{"compound": "Sc3P2Bi", "space_group": "P6_3/mmc", "method": "DFT-r2SCAN", "volume of the unit cell (12 atoms) [Å³]": 255.0}